When PdGaF5 [Immm] is calculated with r2SCAN, the mass density is 4.78 g/cm3.
We ran PET-OMAD-S (machine-learned potential) on Ga substituting for Zn (site 2 of 4) in BeZn7Te8 [Amm2] (1 in 14) and found that its substitution energy is 0.58 eV.
We ran r2SCAN on ScMgAg [I4mm] and found that its orbital-resolved DOS at E_F for Sc 3d (eV⁻¹ per Sc atom) is 1.31 and its orbital-resolved DOS at E_F for Ag 4d (eV⁻¹ per Ag atom) is 0.054.
When Ga at the Al position next to Zr at the Al position (GaAl–ZrAl) in alpha-Al2O3 is calculated with PBE0, the (+/−) transition level above the valence band is 6.46 eV.